PBEsol gives TiRhAl2 (I4/mmm, #139) (remark: another spin order may be lower) a total magnetization of 1.28 μB per formula unit.
r2SCAN gives La2SbH3 (C2/m, #12) a magnetic moment of 0.00 μB per formula unit.
PBE+U predicts that Gd3YFe4O12 (Pm, #6) has a total magnetic moment of 7.0 μB per formula unit.
LAK gives BaMn2As2 (I4/mmm) (remark: in its own antiferromagnetic order) a total spin moment per formula unit of 0.00 μB.
r2SCAN predicts that TaNi2Te2 (P-3m1, #164) (remark: the magnetic order is undecided) has a magnetic moment per formula unit of 0.00 μB.
r2SCAN predicts that MgCN2 (I-4m2, #119) has a total magnetization of 0.00 μB per formula unit.
PBE+U gives NiAs2V2O8 (P21/c, #14) a magnetic moment of 0.00 μB per formula unit.
SCAN0 gives Cs2MoOI5 (I4mm, #107) (remark: not the ground state) a net magnetic moment of 1.00 μB per formula unit.
r2SCAN gives Lu4NiAu3Pb4 (P-43m) a net moment per formula unit of 0.00 μB.
HSE06 gives BeHgSi2P4 (I-4, #82) a magnetic moment of 0.00 μB per formula unit.
r2SCAN predicts that Ba5Al5Pb (P-6m2, #187) has a net magnetic moment of 0.00 μB per formula unit.
r2SCAN predicts that LiCoH3 (Pm-3m, #221) has a net moment of 1.0 μB/formula unit.